Pt7Ni4 [P-1] | PET-OMat-S (machine-learned potential) | G_H: 71.85 GPa | Young's modulus E in the Hill approximation: 194.3 GPa | ν_H: 0.352 | longitudinal sound speed in the polycrystalline material: 4.277 km s⁻¹ | transverse sound velocity v_t of the polycrystalline aggregate: 2.044 km s⁻¹ | θ_D from the mean sound velocity: 283.6 K
MnPd3In [C2/c] | r²SCAN | average net Bader charge per Mn atom: 0.88 e | average net Bader charge per Pd atom: -0.51 e | average net Bader charge per In atom: 0.64 e
BiCm3O7 [Cmcm] | r²SCAN | bismuth electric field gradient (V_zz): 29.6 ×10²¹ V/m² | EFG asymmetry parameter η at the Bi site: 0.36 | Bi quadrupolar coupling magnitude: 302 MHz | highest pure quadrupole resonance frequency of bismuth: 49.8 MHz
NpRh3H [Pm-3m] | r²SCAN | N(E_F): 0.82 per eV per atom
TlCdIBr2 [P21/m] | r2SCAN+rVV10 | density-of-states mass of conduction electrons: 0.55 m₀ | effective density of states in the conduction band at 300 K: 1e+19 per cm³ | E_CB2 − E_CB1: 0.60 eV | valence-band hole effective mass: 1.1 m₀ | effective hole mass for density of states calculations: 2.4 m₀ | effective density of states in the valence band at 300 K: 9.2e+19 per cm³
Sr6AlMo3O14 [C2] | r2SCAN+U and HSE06 | square of the largest thickness-shear coupling factor k: 0.1 % | maximum clamped-film piezoelectric constant e_31,f: 0.24 C/m2 | energy-harvesting figure of merit FOM_max: 0.26 GPa
magnesium gallium selenide [I-42m] | r2SCAN+rVV10 | cell volume per atom: 24.9 Å^3/atom
Na2CePaS4 [P2/m] | r²SCAN | D(E_F) with spin-orbit interaction: 0.39 per eV per atom
Ca2Sb [I4/mmm] | HSE06 + spin-orbit coupling | undoped electrical conductivity over relaxation time at 300 K: 0.00097 ×10¹⁸ per Ω m s | undoped electrical conductivity over relaxation time at 600 K: 0.16 ×10¹⁸ per Ω m s | undoped electrical conductivity over relaxation time at 900 K: 1.1 ×10¹⁸ per Ω m s
BaGaPO [P3m1], temperature: 600 K | r²SCAN | a-axis κ_ph within one 100 nm crystallite: 2.2 W/m-K | grain-interior phonon thermal conductivity parallel to b at 100 nm grain size: 2.2 W/m-K | grain-interior phonon thermal conductivity parallel to c at 100 nm grain size: 1.2 W/m-K
Mg2IrP [Amm2] | r²SCAN | average QTAIM atomic volume of Mg: 6.2 Å^3 | average QTAIM atomic volume of Ir: 32.5 Å^3 | average QTAIM atomic volume of P: 24.6 Å^3
MnTaO3F [P-1] | r2SCAN+U | average QTAIM atomic volume of Mn: 10.7 Å^3 | average QTAIM atomic volume of Ta: 9.6 Å^3 | average QTAIM atomic volume of O: 14.6 Å^3 | average QTAIM atomic volume of F: 13.5 Å^3
F-43m AlSb(111)B/P63/mmc MoS2(0001) junction | r2SCAN+rVV10 | work of interfacial separation: 0.44 J/m^2 | shortest interatomic distance across the interface: 2.37 Å | interface dipole potential step ΔV: -0.03 eV
post-aragonite strontium carbonate [Pmmn] | GGA-PBEsol | relative total energy (R3m phase taken as zero): 57.15 meV/atom
Ni5S4 [I-42m] | r²SCAN | magnetization M: 0.13 μ_B/atom
La2ZrIr3Ge4 [P-4m2] | r²SCAN | average interband dielectric loss factor ε″ over the 800–2500 nm band: 27